Simulation summary

Cu3AgCd2Si2S8 in C2 was studied in PET-OMAD-S (machine-learned potential), where its unit cell volume equals 617.8 Å³ and its number of formula units Z equals 2.
Hf4Al2CN in P-3m1 was studied in DFT-PBEsol, where its conventional cell volume equals 126.4 Å³ and its number of formula units Z equals 1.
BeNiHfS4 in P3m1 was studied in r²SCAN+rVV10, where its unit cell volume equals 127.0 Å³, its number of atoms in the cell equals 7 and its volume per atom equals 18.15 Å³.
Zr5NbAu2 in P-4m2 was studied in DFT-PBEsol, where its cell volume (8 atoms) equals 157.4 Å³.
WRu2Al in Fm-3m was studied in PET-OMAD-S (machine-learned potential), where its unit-cell volume equals 223.3 Å³ and its number of formula units Z equals 4.
wurtzite GaAs in P63mc was studied in MS2, where its cell volume V equals 91.88 Å³ and its number of formula units Z equals 2.
Within r²SCAN+D3(BJ)-ATM, Mg3CdSe4 in P-4m2 is found to have a cell volume of 212.5 Å³ and a number of atoms in the cell of 8.
Within DFT (LDA), LaYV2O8 in I-4m2 is found to have a volume of the conventional unit cell of 328.5 Å³ and a number of formula units Z of 2.
LaAu2Al3 in P6/mmm was studied in DFT (r2SCAN), where its unit-cell volume equals 118.0 Å³ and its number of atoms in the cell equals 6.
Sb2B3N5 in R3m was studied in DFT-PBEsol, where its volume of the unit cell (hexagonal axes, Z = 3) equals 283.4 Å³.
Within DFT (LDA), pyrochlore Bi2Sn2O7 in Fd-3m is found to have a volume of the unit cell of 1175 Å³, a number of atoms in the cell of 88 and a volume per atom of 13.35 Å³.
Si8C5Ge3 in Cm was studied in DFT-PBEsol, where its unit cell volume (32 atoms) equals 434.4 Å³ and its volume per atom equals 13.58 Å³.
NbRu5RhAl5 in I-4m2 was studied in HSEsol+SOC, where its cell volume V (Z = 2) equals 318.8 Å³.
TaNb2CN2 in Immm was studied in DFT-PBE, where its unit cell volume (12 atoms) equals 131.2 Å³ and its volume per atom equals 10.93 Å³.
Within DFT (LDA), Ba2Cu3 in R-3m is found to have a unit cell volume (hexagonal axes, 15 atoms) of 387.7 Å³ and a volume per atom of 25.85 Å³.
Within DFT-PBEsol, InGaAs2 in I-42d is found to have a cell volume V of 404.3 Å³ and a number of atoms in the cell of 16.
Within r²SCAN+rVV10, TiV2S7 in P21/m is found to have a conventional cell volume of 374.8 Å³, a number of formula units Z of 2 and a volume per atom of 18.74 Å³.
Within DFT (LDA), KHF2 in I4/mcm is found to have a volume of the unit cell of 194.1 Å³, a number of atoms in the cell of 16 and a volume per atom of 12.13 Å³.
ZrTi3N in Pm-3m was studied in DFT (r2SCAN), where its unit cell volume equals 76.15 Å³ and its number of formula units Z equals 1.
Within PET-OMat-S (machine-learned potential), TaPt2Ag in P4/mmm is found to have a unit-cell volume (4 atoms) of 66.73 Å³.
Within DFT-PBE, Cr2O3 in R-3c (remark: not the ground state) is found to have a unit-cell volume (hexagonal axes, Z = 6) of 297.2 Å³.
CdSn2ZnO4 in P4/nmm was studied in r²SCAN+D3(BJ), where its volume of the unit cell equals 242.7 Å³ and its number of atoms in the cell equals 16.
Ru2Ta2C3 in C2/m was studied in DFT (r2SCAN), where its cell volume equals 165.2 Å³ and its number of formula units Z equals 2.
Within r²SCAN+rVV10, Rb2K3NaBr6 in C2/m is found to have a unit cell volume (Z = 2) of 844.6 Å³ and a volume per atom of 35.19 Å³.